Simulation summary

Ba3Fe2O7 in I4/mmm; DFT (r2SCAN); ⟨μ_spin(Fe)⟩ including induced moments: 3.98 Bohr magnetons
AlBiO6Ru in P42nm; DFT (r2SCAN); ⟨μ_spin(Ru)⟩ including induced moments: 2 Bohr magnetons
OTeV in Pmmn; DFT (r2SCAN); ⟨μ_spin(V)⟩ including induced moments: 1.53 Bohr magnetons
MnSc6O12 in R-3; r2SCAN+U; ⟨μ_spin(Mn)⟩ including induced moments: 1 Bohr magnetons
Ba5Mn4Nd8O21 in I4/m; r2SCAN+U; ⟨μ_spin(Mn)⟩ including induced moments: 5 Bohr magnetons
CsMnF4·2H2O in C2/c; r2SCAN+U; ⟨μ_spin(Mn)⟩ including induced moments: 4 Bohr magnetons
Ag2MnTi2S6 in P-31m; DFT (r2SCAN); ⟨μ_spin(Mn)⟩ including induced moments: 5 Bohr magnetons
Ni2MnSbO6 in P1; r2SCAN+U; ⟨μ_spin(Mn)⟩ including induced moments: 4 Bohr magnetons
Cs6Fe2O5 in C2/m; DFT (r2SCAN); ⟨μ_spin(Fe)⟩ including induced moments: 3.88 Bohr magnetons
CaMg14FeO16 in Pmmm; DFT (r2SCAN); ⟨μ_spin(Fe)⟩ including induced moments: 3.95 Bohr magnetons
Ni8RuS8 in Fm-3m; DFT (r2SCAN); ⟨μ_spin(Ni)⟩ including induced moments: 0.27 Bohr magnetons
As2CrCsO7 in P21/c; r2SCAN+U; ⟨μ_spin(Cr)⟩ including induced moments: 3 Bohr magnetons
F4SrV in C2/c; r2SCAN+U; ⟨μ_spin(V)⟩ including induced moments: 3 Bohr magnetons
AlFeO6Sr2 in Fm-3m; DFT (r2SCAN); ⟨μ_spin(Fe)⟩ including induced moments: 2.96 Bohr magnetons
CsRbCuBr4 in P21; r2SCAN+U+rVV10; ⟨μ_spin(Cu)⟩ including induced moments: 1 Bohr magnetons
Cu2IrLi2O6 in C2/m; DFT (r2SCAN); ⟨μ_spin(Cu)⟩ including induced moments: 0.98 Bohr magnetons; ⟨μ_spin(Ir)⟩ including induced moments: 2.34 Bohr magnetons